{"formula": "Mg₃BiSb", "sg": "C2/m", "xc": "DFT (PBEsol)", "calculated band gap [eV]": 0.00}
{"formula": "CaAgBr3", "sg": "R-3", "xc": "optB86b-vdW", "volume [Å³ per atom]": 29.1}
{"formula": "BaPr₂MnS₅", "sg": "I4/mcm", "xc": "r2SCAN meta-GGA", "density [g/cm³]": 4.81, "energy above competing phases [meV/atom]": -2}
{"formula": "CsLiAl₂Sb₂", "sg": "P3m1", "xc": "r2SCAN meta-GGA", "density [g/cm³]": 4.02, "energy above competing phases [meV/atom]": 54, "cohesive energy [eV/atom]": 2.86}